With r2SCAN meta-GGA, we obtain for rhombohedral Ca₂InN (#166) a volume of the unit cell (hexagonal axes, Z = 3) of 274.9 Å³.
With r2SCAN meta-GGA, we obtain for orthorhombic CsNaTiO₃ (#63) a unit cell volume (Z = 4) of 377.5 Å³.
Calculations on Pd2AuIn (P4/mmm) with HISS yield a unit cell volume of 66.22 Å³ and a number of formula units Z of 1.
With DFT (PBEsol), we obtain for La4PTe3 (I4/mmm) a volume of the conventional unit cell of 499.5 Å³ and a number of atoms in the cell of 16.
With HSE06 hybrid DFT, we obtain for rhombohedral Ga₂Al₅P₇ (#160) a conventional cell volume (hexagonal axes) of 857.4 Å³ and a number of atoms in the cell of 42.
Calculations on rhombohedral ZnSiO₃ (zinc metasilicate) (#161) with rigid-ion Morse (force field) yield a unit-cell volume (hexagonal axes) of 265.6 Å³, a number of atoms in the cell of 30 and a volume per atom of 8.852 Å³.
With DFT (PBEsol), we obtain for orthorhombic GaVO₄ (gallium vanadate) (#63) a volume of the unit cell of 276.6 Å³, a number of formula units Z of 4 and a volume per atom of 11.53 Å³.
Calculations on rhombohedral HfTi₂Cr₂N₅ (#166) with HSE06 hybrid DFT (remark: not the ground state) yield a unit cell volume (hexagonal axes, 30 atoms) of 289.2 Å³.
Calculations on tetragonal ordered Sr₁.₅Ca₀.₅Cu (#123) with r2SCAN+D4 yield a unit cell volume (6 atoms) of 198.5 Å³ and a volume per atom of 33.08 Å³.
With r2SCAN meta-GGA, we obtain for tetragonal BaMgGe (#129) a volume of the unit cell of 172.6 Å³ and a number of formula units Z of 2.
With r2SCAN meta-GGA, we obtain for rhombohedral Ti₁₃Ir₈Sn₃O₃ (#166) a cell volume (hexagonal axes) of 1221 Å³ and a number of formula units Z of 3.
Calculations on tetragonal Hf₈FeCoZn₂ (#139) with HSE06 hybrid DFT (remark: doubtful) yield a unit cell volume (Z = 2) of 459.0 Å³ and a volume per atom of 19.13 Å³.
With DFT (PBEsol), we obtain for tetragonal MnNiCo₂Pd₁₂ (#139) a unit cell volume of 442.5 Å³ and a number of formula units Z of 2.
With PET-OMAD-S (machine-learned potential), we obtain for orthorhombic Ba₅RhAu₂ (#55) a unit cell volume of 561.2 Å³ and a number of formula units Z of 2.
With DFT (PBEsol), we obtain for orthorhombic Ag₂PdO₂ (#71) a unit cell volume (10 atoms) of 133.4 Å³ and a volume per atom of 13.34 Å³.
With HSE06 hybrid DFT, we obtain for orthorhombic Pb₄SSeTe₂ (#65) a cell volume (16 atoms) of 503.9 Å³.